Simulation summary

Q: What does DFT-r2SCAN give for ordered SrPd2Sn0.5Ge1.5 [P-4m2, No. 115]?
A: The electric field gradient Vzz at Sr is 1.43 ×10²¹ V/m², the (Vxx − Vyy)/Vzz at the Sr site is 0.46, the absolute value of eQV_zz/h at the strontium nucleus is 10.5 MHz, the frequency of the uppermost Sr NQR line is 1.73 MHz, the electric field gradient Vzz at Sn is -17.6 ×10²¹ V/m² and the (Vxx − Vyy)/Vzz at the Sn site is 0.00.

Q: What does DFT-r2SCAN give for Hf2TiNbN [P4/mmm, No. 123]?
A: The electric field gradient Vzz at N is -1.35 ×10²¹ V/m², the (Vxx − Vyy)/Vzz at the N site is 0.00, the absolute value of eQV_zz/h at the nitrogen nucleus is 0.667 MHz and the frequency of the uppermost N NQR line is 0.500 MHz.

Task: estimate the DFT-r2SCAN result for ScAlCr2S6 [R3, No. 146].
Answer: electric field gradient Vzz at Sc 0.039 ×10²¹ V/m², (Vxx − Vyy)/Vzz at the Sc site 0.00, absolute value of eQV_zz/h at the scandium nucleus 0.207 MHz, frequency of the uppermost Sc NQR line 0.044 MHz, electric field gradient Vzz at Al 0.24 ×10²¹ V/m² and (Vxx − Vyy)/Vzz at the Al site 0.00

Q: What does r²SCAN+U give for Fr2TiF6 [P-3m1, No. 164]?
A: The electric field gradient Vzz at F is 4.92 ×10²¹ V/m² and the (Vxx − Vyy)/Vzz at the F site is 0.13.